Compound & Symmetry & Method & Remark & Result \\
\hline
Al$_{0.43}$Si$_{0.34}$Y$_{0.23}$O$_{1.67}$ glass & - & r²SCAN+rVV10 & a learned potential made the glass & Cahill-Pohl minimum thermal conductivity at 300 K 1.2 W/(m K); Cahill-Pohl minimum thermal conductivity at high temperature 1.4 W/(m K); longitudinal speed of sound 6.37 km/s; transverse speed of sound 3.47 km/s \\
calcium magnesium manganese selenide CaMg$_{2}$MnSe$_{4}$ & I4/mmm, no. 139 & DFT (r2SCAN) & - & elastic constant (C11) 119 GPa; elastic constant (C12) 28.1 GPa; elastic constant (C13) 35.6 GPa; elastic constant (C33) 129 GPa; elastic constant (C44) 38.6 GPa; elastic constant (C66) 35.3 GPa \\